DFT results

InP2S6 (R3, rhombohedral) was studied in r2SCAN+rVV10, where its F_vib including zero-point energy at 50 K equals 45 meV per atom, its F_vib including zero-point energy at 100 K equals 42 meV per atom, its F_vib including zero-point energy at 200 K equals 26 meV per atom, its F_vib including zero-point energy at 298 K equals 0.0 meV per atom, its F_vib including zero-point energy at 600 K equals -117 meV per atom and its F_vib including zero-point energy at 1000 K equals -331 meV per atom.
Within r2SCAN+rVV10, lithium thallium rhodium bromide (LiTl2RhBr6) (P-3m1, trigonal) is found to have a F_vib including zero-point energy at 50 K of 19 meV per atom, a F_vib including zero-point energy at 100 K of 10 meV per atom, a F_vib including zero-point energy at 200 K of -23 meV per atom, a F_vib including zero-point energy at 298 K of -66 meV per atom, a F_vib including zero-point energy at 600 K of -244 meV per atom and a F_vib including zero-point energy at 1000 K of -539 meV per atom.
magnesium zinc selenide (MgZn3Se4) (I-42m, tetragonal) was studied in DFT-r2SCAN, where its F_vib including zero-point energy at 50 K equals 30 meV per atom, its F_vib including zero-point energy at 100 K equals 25 meV per atom, its F_vib including zero-point energy at 200 K equals 5 meV per atom, its F_vib including zero-point energy at 298 K equals -27 meV per atom, its F_vib including zero-point energy at 600 K equals -166 meV per atom and its F_vib including zero-point energy at 1000 K equals -410 meV per atom.
AuI2K5O2 (Pbam, orthorhombic) was studied in r2SCAN+rVV10, where its F_vib including zero-point energy at 50 K equals 27 meV per atom, its F_vib including zero-point energy at 100 K equals 21 meV per atom, its F_vib including zero-point energy at 200 K equals -4 meV per atom, its F_vib including zero-point energy at 298 K equals -41 meV per atom, its F_vib including zero-point energy at 600 K equals -194 meV per atom and its F_vib including zero-point energy at 1000 K equals -457 meV per atom.
Within DFT-r2SCAN, strontium bismuth scandium oxide (Sr2BiScO6) (P21/c, monoclinic) is found to have a F_vib including zero-point energy at 50 K of 55 meV per atom, a F_vib including zero-point energy at 100 K of 53 meV per atom, a F_vib including zero-point energy at 200 K of 41 meV per atom, a F_vib including zero-point energy at 298 K of 21 meV per atom, a F_vib including zero-point energy at 600 K of -78 meV per atom and a F_vib including zero-point energy at 1000 K of -267 meV per atom.
Within DFT-r2SCAN, MgZnS2 (Pmc21) is found to have a F_vib including zero-point energy at 50 K of 42 meV per atom, a F_vib including zero-point energy at 100 K of 40 meV per atom, a F_vib including zero-point energy at 200 K of 25 meV per atom, a F_vib including zero-point energy at 298 K of 2 meV per atom, a F_vib including zero-point energy at 600 K of -112 meV per atom and a F_vib including zero-point energy at 1000 K of -322 meV per atom.
intermetallic Zr5Pt3 (P63/mcm, hexagonal) was studied in DFT-r2SCAN, where its F_vib including zero-point energy at 50 K equals 21 meV per atom, its F_vib including zero-point energy at 100 K equals 15 meV per atom, its F_vib including zero-point energy at 200 K equals -12 meV per atom, its F_vib including zero-point energy at 298 K equals -50 meV per atom, its F_vib including zero-point energy at 600 K equals -210 meV per atom and its F_vib including zero-point energy at 1000 K equals -483 meV per atom.
Tl2Te3O7 (P-1) was studied in DFT-r2SCAN, where its F_vib including zero-point energy at 50 K equals 50 meV per atom, its F_vib including zero-point energy at 100 K equals 46 meV per atom, its F_vib including zero-point energy at 200 K equals 27 meV per atom, its F_vib including zero-point energy at 298 K equals -1 meV per atom, its F_vib including zero-point energy at 600 K equals -124 meV per atom and its F_vib including zero-point energy at 1000 K equals -343 meV per atom.
Within DFT-r2SCAN, SrCuP (P63/mmc) is found to have a F_vib including zero-point energy at 50 K of 31 meV per atom, a F_vib including zero-point energy at 100 K of 27 meV per atom, a F_vib including zero-point energy at 200 K of 9 meV per atom, a F_vib including zero-point energy at 298 K of -20 meV per atom, a F_vib including zero-point energy at 600 K of -153 meV per atom and a F_vib including zero-point energy at 1000 K of -389 meV per atom.
MgSiF6 (R-3) was studied in DFT-r2SCAN, where its F_vib including zero-point energy at 50 K equals 73 meV per atom, its F_vib including zero-point energy at 100 K equals 71 meV per atom, its F_vib including zero-point energy at 200 K equals 64 meV per atom, its F_vib including zero-point energy at 298 K equals 49 meV per atom, its F_vib including zero-point energy at 600 K equals -30 meV per atom and its F_vib including zero-point energy at 1000 K equals -190 meV per atom.
Ba4P2S (Fd-3m, cubic) was studied in r2SCAN+rVV10, where its F_vib including zero-point energy at 50 K equals 21 meV per atom, its F_vib including zero-point energy at 100 K equals 14 meV per atom, its F_vib including zero-point energy at 200 K equals -13 meV per atom, its F_vib including zero-point energy at 298 K equals -52 meV per atom, its F_vib including zero-point energy at 600 K equals -216 meV per atom and its F_vib including zero-point energy at 1000 K equals -493 meV per atom.
TiFeRuSn (F-43m) was studied in DFT-r2SCAN, where its F_vib including zero-point energy at 50 K equals 37 meV per atom, its F_vib including zero-point energy at 100 K equals 35 meV per atom, its F_vib including zero-point energy at 200 K equals 21 meV per atom, its F_vib including zero-point energy at 298 K equals -3 meV per atom, its F_vib including zero-point energy at 600 K equals -119 meV per atom and its F_vib including zero-point energy at 1000 K equals -332 meV per atom.
Within DFT-r2SCAN, spinel magnesium orthosilicate is found to have a F_vib including zero-point energy at 50 K of 89 meV per atom, a F_vib including zero-point energy at 100 K of 89 meV per atom, a F_vib including zero-point energy at 200 K of 85 meV per atom, a F_vib including zero-point energy at 298 K of 76 meV per atom, a F_vib including zero-point energy at 600 K of 17 meV per atom and a F_vib including zero-point energy at 1000 K of -114 meV per atom.
mercury beryllium telluride (HgBeTe2) (Cm, monoclinic) was studied in r2SCAN+rVV10, where its F_vib including zero-point energy at 50 K equals 30 meV per atom, its F_vib including zero-point energy at 100 K equals 23 meV per atom, its F_vib including zero-point energy at 200 K equals -3 meV per atom, its F_vib including zero-point energy at 298 K equals -39 meV per atom, its F_vib including zero-point energy at 600 K equals -193 meV per atom and its F_vib including zero-point energy at 1000 K equals -456 meV per atom.
Within DFT-r2SCAN, intermetallic NbFeRuGa (F-43m, cubic) is found to have a F_vib including zero-point energy at 50 K of 37 meV per atom, a F_vib including zero-point energy at 100 K of 35 meV per atom, a F_vib including zero-point energy at 200 K of 22 meV per atom, a F_vib including zero-point energy at 298 K of -2 meV per atom, a F_vib including zero-point energy at 600 K of -118 meV per atom and a F_vib including zero-point energy at 1000 K of -330 meV per atom.
Within r2SCAN+rVV10, thallium neodymium telluride (TlNdTe2) (R-3m, rhombohedral) is found to have a F_vib including zero-point energy at 50 K of 13 meV per atom, a F_vib including zero-point energy at 100 K of 3 meV per atom, a F_vib including zero-point energy at 200 K of -33 meV per atom, a F_vib including zero-point energy at 298 K of -80 meV per atom, a F_vib including zero-point energy at 600 K of -271 meV per atom and a F_vib including zero-point energy at 1000 K of -583 meV per atom.
copper oxide (Cu8O7) (Cm, monoclinic) was studied in DFT-r2SCAN, where its F_vib including zero-point energy at 50 K equals 58 meV per atom, its F_vib including zero-point energy at 100 K equals 55 meV per atom, its F_vib including zero-point energy at 200 K equals 44 meV per atom, its F_vib including zero-point energy at 298 K equals 24 meV per atom, its F_vib including zero-point energy at 600 K equals -75 meV per atom and its F_vib including zero-point energy at 1000 K equals -262 meV per atom.
Within DFT-r2SCAN, α-gallium oxyhydroxide (Pnma, orthorhombic) is found to have a F_vib including zero-point energy at 50 K of 134 meV per atom, a F_vib including zero-point energy at 100 K of 133 meV per atom, a F_vib including zero-point energy at 200 K of 128 meV per atom, a F_vib including zero-point energy at 298 K of 118 meV per atom, a F_vib including zero-point energy at 600 K of 58 meV per atom and a F_vib including zero-point energy at 1000 K of -69 meV per atom.
Within DFT-r2SCAN, CuHo3S7Si (P63, hexagonal) is found to have a F_vib including zero-point energy at 50 K of 41 meV per atom, a F_vib including zero-point energy at 100 K of 38 meV per atom, a F_vib including zero-point energy at 200 K of 21 meV per atom, a F_vib including zero-point energy at 298 K of -4 meV per atom, a F_vib including zero-point energy at 600 K of -124 meV per atom and a F_vib including zero-point energy at 1000 K of -342 meV per atom.
barium manganese zirconium oxide (Ba2MnZrO6) (Fm-3m, cubic) was studied in r2SCAN+U, where its F_vib including zero-point energy at 50 K equals 58 meV per atom, its F_vib including zero-point energy at 100 K equals 57 meV per atom, its F_vib including zero-point energy at 200 K equals 47 meV per atom, its F_vib including zero-point energy at 298 K equals 29 meV per atom, its F_vib including zero-point energy at 600 K equals -63 meV per atom and its F_vib including zero-point energy at 1000 K equals -242 meV per atom.
Within DFT-r2SCAN, titanium selenide (Ti2Se) (Pnnm, orthorhombic) is found to have a F_vib including zero-point energy at 50 K of 39 meV per atom, a F_vib including zero-point energy at 100 K of 38 meV per atom, a F_vib including zero-point energy at 200 K of 24 meV per atom, a F_vib including zero-point energy at 298 K of 1 meV per atom, a F_vib including zero-point energy at 600 K of -111 meV per atom and a F_vib including zero-point energy at 1000 K of -319 meV per atom.
Within DFT-r2SCAN, garnet-type Ca3Ge3O12Rh2 is found to have a F_vib including zero-point energy at 50 K of 72 meV per atom, a F_vib including zero-point energy at 100 K of 71 meV per atom, a F_vib including zero-point energy at 200 K of 63 meV per atom, a F_vib including zero-point energy at 298 K of 49 meV per atom, a F_vib including zero-point energy at 600 K of -30 meV per atom and a F_vib including zero-point energy at 1000 K of -189 meV per atom.
Within DFT-r2SCAN, gold gallium chromium sulfide (AuGaCr4S8) (F-43m, cubic) is found to have a F_vib including zero-point energy at 50 K of 45 meV per atom, a F_vib including zero-point energy at 100 K of 42 meV per atom, a F_vib including zero-point energy at 200 K of 30 meV per atom, a F_vib including zero-point energy at 298 K of 7 meV per atom, a F_vib including zero-point energy at 600 K of -101 meV per atom and a F_vib including zero-point energy at 1000 K of -304 meV per atom.
Within DFT-r2SCAN, zirconium disilicide (Pnma, orthorhombic) is found to have a F_vib including zero-point energy at 50 K of 47 meV per atom, a F_vib including zero-point energy at 100 K of 46 meV per atom, a F_vib including zero-point energy at 200 K of 35 meV per atom, a F_vib including zero-point energy at 298 K of 15 meV per atom, a F_vib including zero-point energy at 600 K of -85 meV per atom and a F_vib including zero-point energy at 1000 K of -277 meV per atom.